Task: estimate the r²SCAN result for SnIn₂Se [Pmn2₁].
Answer: conventional cell volume (Z = 2) 265.6 Å³

Q: What does r2SCAN+rVV10 give for SnMg₂Cs₂Te₄ [C2/m]?
A: The volume of the conventional unit cell (Z = 2) is 676.4 Å³.

Task: estimate the r²SCAN result for BaC₆ [P6₃/mmc].
Answer: unit cell volume 171.1 Å³ and number of formula units Z 2

Q: What does CHGNet 0.3.0 (machine-learned potential) give for Al₃Ga₄InSb₈ [R3m]?
A: The conventional cell volume (hexagonal axes) is 1473 Å³ and the number of formula units Z is 3.

Task: estimate the r²SCAN result for zinc antimonate [P3̄1m].
Answer: unit cell volume (9 atoms) 104.7 Å³

Q: What does HSE give for WB [P21/m]?
A: The cell volume V (4 atoms) is 41.08 Å³.

Q: What does PBE+D3(BJ) give for cobalt(II) sulfide [P4/nmm]?
A: The cell volume V (4 atoms) is 60.02 Å³ and the volume per atom is 15.00 Å³.

Task: estimate the PET-MAD-S 1.6 (machine-learned potential) result for Ag₂CuFr₃Sb₂ [C2/m].
Answer: volume of the conventional unit cell (16 atoms) 607.4 Å³ and volume per atom 37.96 Å³